Calculated properties

With r²SCAN, we obtain for La6Al3ZnCd2 (Cmmm) a cell volume of 682.3 Å³, a number of formula units Z of 2 and a volume per atom of 28.43 Å³.
With optB88-vdW, we obtain for hexagonal MoNbSe4 (P-6m2, No. 187) a conventional cell volume of 134.1 Å³ and a number of formula units Z of 1.
With r²SCAN, we obtain for Hf3TaN4 (Pm-3m) a conventional cell volume (8 atoms) of 90.64 Å³.
Calculations on Zr4Ta2NbVGe4 (C2/m) with GGA-PBEsol yield a unit-cell volume of 425.7 Å³, a number of atoms in the cell of 24 and a volume per atom of 17.74 Å³.
With GGA-PBEsol, we obtain for CaF2-type Ga2Pt a unit cell volume of 207.5 Å³, a number of formula units Z of 4 and a volume per atom of 17.29 Å³.
With LDA, we obtain for tetragonal Ga2CuPdHf (I-4m2, No. 119) a unit cell volume of 152.3 Å³ and a number of atoms in the cell of 10.
Calculations on orthorhombic NbZrLiN3 (Imm2, No. 44) with GGA-PBEsol yield a cell volume (Z = 2) of 127.1 Å³ and a volume per atom of 10.59 Å³.
Calculations on monoclinic Sc3K3Te5Se (Cm, No. 8) with PET-OMat-S (machine-learned potential) yield a volume of the conventional unit cell (Z = 2) of 768.1 Å³.
With HSE, we obtain for tetragonal Al4CuCo3 (P4/mmm, No. 123) a unit cell volume (Z = 1) of 92.74 Å³.
Calculations on TaRuIrCo (Pmmm) with r²SCAN yield a volume of the conventional unit cell of 55.24 Å³ and a number of formula units Z of 1.
With MACE-MPA-0 (machine-learned potential), we obtain for trigonal IrFeRh6 (P-3m1, No. 164) a unit cell volume (Z = 2) of 223.9 Å³.
With HSE, we obtain for tetragonal Ga2InSc2N5 (I4mm, No. 107) a conventional cell volume of 217.8 Å³ and a number of atoms in the cell of 20.
Calculations on Zn2Cd2S3Se (Pmm2) with GGA-PBEsol yield a conventional cell volume (8 atoms) of 181.2 Å³ and a volume per atom of 22.65 Å³.
Calculations on tetragonal SnCu14Mn (P4/mmm, No. 123) with SevenNet-l3i5 (machine-learned potential) yield a cell volume (16 atoms) of 202.7 Å³.
With r²SCAN, we obtain for orthorhombic HfZrN2 (Pmmn, No. 59) a unit cell volume of 94.28 Å³ and a number of formula units Z of 2.
With PET-OMat-S (machine-learned potential), we obtain for rhombohedral Co3CdO4 (R3m, No. 160) (remark: not the ground state) a unit cell volume (hexagonal axes) of 320.2 Å³, a number of formula units Z of 3 and a volume per atom of 13.34 Å³.